First-principles data

Q: What does DFT (r2SCAN) give for monoclinic Ga2Fe3 [C2/m, No. 12]?
A: The net moment per formula unit is 6.68 μB.

Q: What does r2SCAN+rVV10 give for monoclinic AlCsS2 [C2/c, No. 15]?
A: The magnetic moment is 0.00 μB per formula unit.

Task: estimate the DFT (r2SCAN) result for AlRhSe3 [Pna21].
Answer: net magnetic moment 0.00 μB per formula unit

Task: estimate the DFT (r2SCAN) result for monoclinic VTi2C2 [C2/m, No. 12].
Answer: total magnetic moment 0.00 μB/formula unit

Task: estimate the DFT (PBEsol) result for tetragonal VGeO4 [I41md, No. 109] (remark: other calculations of this phase find no net moment).
Answer: total magnetic moment per formula unit 1.00 μB

Q: What does DFT (r2SCAN) give for monoclinic Ni3YCa5O12 [C2, No. 5]?
A: The net moment per formula unit is 0.00 μB.

Q: What does r2SCAN+D3 give for monoclinic CuHgSe2O6 [P21/c, No. 14] (remark: in its own antiferromagnetic order)?
A: The total spin moment per formula unit is 0.00 μB.

Task: estimate the DFT (r2SCAN) result for rhombohedral SrPaB2O6 [R-3, No. 148].
Answer: net magnetisation per formula unit 1.0 μB

Task: estimate the r2SCAN+D4 result for monoclinic C3NI [P21/m, No. 11].
Answer: total spin moment 0.00 μB per formula unit

Task: estimate the DFT (r2SCAN) result for ZrGe [Cmcm].
Answer: net magnetisation per formula unit 0.00 μB

Q: What does DFT (r2SCAN) give for rhombohedral CrNaSe2 [R-3m, No. 166] (remark: the magnetic order is undecided)?
A: The total magnetic moment per formula unit is 3.0 μB.

Q: What does DFT (r2SCAN) give for A15 SnZr3 [Pm-3n, No. 223]?
A: The magnetic moment per formula unit is 0.9 μB.

Task: estimate the PBEsol+SOC result for Hf2ZrTa3Fe6 [Cmmm] (remark: another spin order may be lower).
Answer: total magnetic moment 3.03 μB per formula unit

Task: estimate the r2SCAN+rVV10 result for tetragonal K4Te3 [P4/mmm, No. 123].
Answer: total magnetic moment 0.00 μB/formula unit

Task: estimate the DFT (r2SCAN) result for orthorhombic GaInCd2Ge2N6 [Pna21, No. 33].
Answer: magnetic moment 0.00 μB/formula unit

Task: estimate the HSE06+D3 result for monoclinic Pb15CaO16 [Cm, No. 8].
Answer: net magnetic moment 0.00 μB/formula unit

Q: What does r2SCAN+rVV10 give for KLi2P [Pmmn]?
A: The net magnetisation per formula unit is 0.00 μB.

Task: estimate the DFT (r2SCAN) result for monoclinic AuLa5 [Cm, No. 8].
Answer: total spin moment per formula unit 0.16 μB

Q: What does PBE+U give for rhombohedral NiMnCa3O6 [R-3c, No. 167]?
A: The magnetic moment is 1.00 μB per formula unit.

Q: What does DFT (PBE) give for orthorhombic Sn3Ni2Hf3 [Amm2, No. 38]?
A: The total magnetic moment per formula unit is 0.00 μB.

Q: What does r2SCAN+rVV10 give for TlTmHfSe4 [P-1] (remark: 4f moments left out)?
A: The total magnetic moment is 0.00 μB/formula unit.

Task: estimate the rVV10 result for monoclinic V2Se2BrCl [Pm, No. 6] (remark: another spin order may be lower).
Answer: net magnetic moment 4.00 μB/formula unit

Task: estimate the r2SCAN+rVV10 result for InAlBi2 [P2/m].
Answer: total spin moment 0.00 μB per formula unit

Q: What does DFT (r2SCAN) give for ZrSnGe2 [C2/m]?
A: The total spin moment per formula unit is 0.00 μB.